* trigonal Sn$_{2}$PtS$_{5}$Se (P3m1), Sb$_\text{Sn}$ defect (next to 3 S and 3 Se), with 25% antimony: rev-vdW-DF2 unit-cell edge length a 3.675 Å, c 16.90 Å, mean dopant–neighbour distance over the 6 closest atoms 2.703 Å, per-atom volume change ΔV/V$_{0}$ 0.396 %
* trigonal In$_{2}$AlN$_{3}$ (P$\bar{3}$m1), +1.2% uniaxial deformation along [0001]: DFT (PBEsol) unit-cell edge length a 3.141 Å, c 7.892 Å, density 7.356 g cm⁻³, mean nearest-neighbour (NN) spacing 2.206 Å, shortest bond length from N to its first coordination sphere 2.125 Å, longest N bond length in the first coordination shell 2.318 Å
* Al (Fm-3m), at 10 GPa: DFT (PBEsol) unit-cell edge length a 3.887 Å, density 3.052 g cm⁻³, mean nearest-neighbour (NN) spacing 2.748 Å, shortest bond length from Al to its first coordination sphere 2.748 Å, longest Al bond length in the first coordination shell 2.748 Å, relative volume variation -9.233 %; vs observed: Al (cubic, Fm-3m) at ambient pressure: density 2.7 g/cm³ (293 K); Al (fcc, Fm-3m) at ambient pressure: a = 4 Å (298 K)
* zinc-blende indium(III) phosphide: DFT (PBEsol) unit-cell edge length a 5.874 Å, density 4.779 g cm⁻³, mean nearest-neighbour (NN) spacing 2.543 Å, shortest bond length from In to its first coordination sphere 2.543 Å, longest In bond length in the first coordination shell 2.543 Å; vs observed: a = 5.869 Å (cubic), density 4787 kg/m³ (cubic -43m)